First-principles data

We ran r²SCAN with HSE06 band edges on Ho at the Cs position in orthorhombic NH4CsF2 (space group Pnma, no. 62) (remark: further charges may be stable) and found that its unpaired electron count excluding 4f shells at charge +2 is 0.00 and its unpaired electron count excluding 4f shells at charge +1 is 1.